At the r²SCAN level, Rh3Al2Sn (P4/mmm) shows a total magnetic moment of 0.00 μB/formula unit.
At the r2SCAN+rVV10 level, K5Bi4InTeS9 (R3m, rhombohedral) shows a total magnetic moment of 0.00 μB/formula unit.
At the r2SCAN+U level, KVTeO6 (P3, trigonal) shows a total magnetic moment of 0.00 μB/formula unit.
According to r2SCAN+D4, GeICl (P3m1, trigonal) has a total spin moment per formula unit of 0.00 μB.
According to r²SCAN, Ba12Sr3Mg (P4/mmm) has a total spin moment per formula unit of 0.13 μB.
According to r2SCAN+rVV10, RhIrSe3 (Pca21, orthorhombic) has a total spin moment of 0.00 μB/formula unit.
At the r2SCAN+rVV10 level, CsIn3Br6 (Pnnm, orthorhombic) shows a magnetic moment of 0.00 μB/formula unit.
According to PBEsol, La2CdSn2 (P4/m, tetragonal) has a total moment μ_tot of 0.00 μB per formula unit.
At the revTPSS level, SrCaFeNbO6 (F-43m) (remark: doubtful: the run may have ended in a false, metastable or unconverged electronic or spin state; other calculations of this phase find no net moment) shows a total spin moment per formula unit of 2.58 μB.
According to r²SCAN, Tb4PtGa12 (Im-3m) (remark: 4f moments left out) has a net moment of 0.00 μB/formula unit.
According to HSE06, CsLuS2 (P63/mmc, hexagonal) has a total spin moment per formula unit of 0.00 μB.
At the r²SCAN level, LiY2NbO6 (P21/c) shows a magnetic moment per formula unit of 0.00 μB.
According to r2SCAN+rVV10, VPO4 (Pmn21, orthorhombic) has a magnetic moment of 2.00 μB per formula unit.
According to r2SCAN+D4, Nb2OCl7 (P-1) has a magnetic moment of 0.00 μB per formula unit.
According to MS0, V2Ti2O7 (C2/m, monoclinic) (remark: other calculations of this phase find no net moment) has a total spin moment per formula unit of 4.00 μB.
At the r²SCAN level, Si2ON2 (Pnma) shows a magnetic moment per formula unit of 0.00 μB.